Computed values

Task: estimate the r2SCAN+U result for Cr$_5$O$_6$ [#65].
Answer: total spin moment per formula unit 0.00 μB

Task: estimate the r²SCAN result for Pt5InSi [P4/mmm].
Answer: net moment per formula unit 0.00 μB

Task: estimate the PBEsol result for SmAuBi$_2$ [#129] (remark: 4f moments left out).
Answer: magnetic moment 0.00 μB/formula unit

Q: What does r2SCAN+rVV10 give for CdAl6As4Se4 [F-43m]?
A: The magnetic moment is 0.00 μB/formula unit.

Task: estimate the r²SCAN result for RbTa$_8$C$_4$Se$_8$ [#156].
Answer: magnetic moment 0.00 μB/formula unit

Task: estimate the r²SCAN result for AgCu$_3$I$_4$ [#215].
Answer: magnetic moment 0.00 μB per formula unit

Q: What does r²SCAN give for Ba$_2$RhGe [#187]?
A: The magnetic moment per formula unit is 0.00 μB.

Q: What does r2SCAN+rVV10 give for Sc$_5$Te$_4$Se$_4$ [#2]?
A: The M$_{tot}$ per f.u. is 0.00 μ_B.

Task: estimate the PBE result for Fe$_2$O$_3$ [#167] (remark: other calculations of this phase find no net moment).
Answer: total magnetic moment 2.03 μB/formula unit

Task: estimate the r2SCAN+rVV10 result for IrAsTe [#198].
Answer: total spin moment 0.00 μB per formula unit

Task: estimate the r²SCAN result for GdPd$_2$Si$_2$ [#139] (remark: other calculations of this phase find no net moment).
Answer: magnetic moment per formula unit 7.14 μB

Q: What does r²SCAN give for NaYF$_4$ [#123]?
A: The net magnetic moment is 0.00 μB/formula unit.